Calculations on Mg2Pd3P2 in C2/m with r²SCAN yield a unit cell volume of 221.2 Å³, a number of formula units Z of 2 and a volume per atom of 15.80 Å³.

With PET-OMAD-S (machine-learned potential), we obtain for Mg2Pt in I4/mcm a cell volume (12 atoms) of 223.5 Å³ and a volume per atom of 18.63 Å³.

With r²SCAN, we obtain for Hf8Rh2AgAu in I4/mmm a unit cell volume (24 atoms) of 468.6 Å³.

With PET-OMAD-S (machine-learned potential), we obtain for Li2AgGe in R-3m a volume of the conventional unit cell (hexagonal axes, 48 atoms) of 711.6 Å³ and a volume per atom of 14.83 Å³.

With r²SCAN, we obtain for LiAgAu2Ti2O6 in C2/m a conventional cell volume of 292.8 Å³ and a number of formula units Z of 2.

Calculations on Bi2ScFeO6 in Cm with PBE yield a volume of the unit cell of 295.4 Å³ and a number of atoms in the cell of 20.

Calculations on Ti2Ru7 in Fmmm with r²SCAN yield a cell volume V (Z = 4) of 523.6 Å³ and a volume per atom of 14.55 Å³.

With r²SCAN, we obtain for ScHfFeNi in P4mm a unit cell volume (Z = 1) of 62.52 Å³ and a volume per atom of 15.63 Å³.

With r²SCAN, we obtain for MgCd3Se3Te in Pmm2 a volume of the unit cell (8 atoms) of 190.5 Å³.

Calculations on TiPtGe in P4/nmm with r²SCAN yield a conventional cell volume (Z = 2) of 111.0 Å³.

Calculations on Hf2Ti2CN3 in P4mm with HSE06 yield a conventional cell volume (Z = 1) of 86.29 Å³ and a volume per atom of 10.79 Å³.

With r²SCAN, we obtain for Co2Ni3 in C2/m a volume of the conventional unit cell (10 atoms) of 106.1 Å³.

With r²SCAN, we obtain for Ga2SiN3 in Pmn21 a volume of the unit cell of 279.1 Å³ and a number of atoms in the cell of 24.

Calculations on Cr3W6Re2 in C2/m with HSE06 yield a volume of the unit cell of 319.6 Å³ and a number of atoms in the cell of 22.

With r²SCAN, we obtain for TaPd6Al in P4/mmm a cell volume V of 119.2 Å³, a number of atoms in the cell of 8 and a volume per atom of 14.90 Å³.

With CHGNet 0.3.0 (machine-learned potential), we obtain for TaNbO4 in Pmmm a volume of the conventional unit cell (12 atoms) of 145.9 Å³.